At the MACE-MPA-0 (a learned potential that was trained on PBE), at its own relaxed structure and not DFT's level, the scandium silicide Sc5Si3 (space group #193) shows a cell volume V (16 atoms) of 316.3 Å³. According to BLYP, BaTaO3 (space group Pm-3m) has a cell volume V (Z = 1) of 73.00 Å³ and a volume per atom of 14.60 Å³. At the r²SCAN+rVV10 level, Pt (space group Fm-3m) shows a cell volume V (4 atoms) of 60.44 Å³. According to DFT (r2SCAN), Ti2W (space group I4/mmm) has a cell volume V of 99.84 Å³ and a number of formula units Z of 2.